orthorhombic CuCaBaSi3 [No. 69] by r2SCAN meta-GGA -> cell volume V (48 atoms) 1101 Å³, volume per atom 22.94 Å³
orthorhombic Co3MoTi2Si3 [No. 38] by PET-OMat-S (machine-learned potential) -> volume of the conventional unit cell 231.4 Å³, number of formula units Z 2
rhombohedral Al3TiO6 [No. 146] by DFT (PBEsol) -> conventional cell volume (hexagonal axes, 30 atoms) 272.0 Å³
hexagonal Cs6S2ICl [No. 187] by DFT (PBE) -> cell volume 542.5 Å³, number of formula units Z 1, volume per atom 54.25 Å³
monoclinic ZrHfSeTe5 [No. 6] by optPBE-vdW -> unit cell volume (8 atoms) 237.1 Å³
rhombohedral Cd2Mn2NaP3 [No. 160] by r2SCAN+rVV10 -> unit cell volume (hexagonal axes) 493.2 Å³, number of formula units Z 3, volume per atom 20.55 Å³
antifluorite lithia by r2SCAN meta-GGA -> unit cell volume (12 atoms) 98.86 Å³, volume per atom 8.239 Å³
monoclinic NiPtFe4 [No. 10] by PET-OMat-S (machine-learned potential) -> unit cell volume (6 atoms) 74.07 Å³, volume per atom 12.35 Å³